DFT results

r2SCAN+rVV10 with independent particles and HSE06's gap gives InSnAsSe (P3m1, trigonal) a spread of the onset of absorption between polarisations of 0.74 eV, an electronic permittivity by independent particles of 12.55, a limiting solar efficiency of a film 500 nm thick of 11.7 % and an absorption coefficient at 589 nm of 27.41 per μm. r2SCAN with independent particles and HSE06's gap gives Rb<sub>2</sub>HfO<sub>3</sub> (Cmcm, orthorhombic) (gap: HSE06, wavelength: 589, thickness: 500) a spread of the onset of absorption between polarisations of 0.90 eV, an absorption coefficient at 589 nm of 0.00 per μm, a limiting solar efficiency of a film 500 nm thick of 0.0 %, an electronic permittivity by independent particles of 3.06 and a Abbe number of 46.1.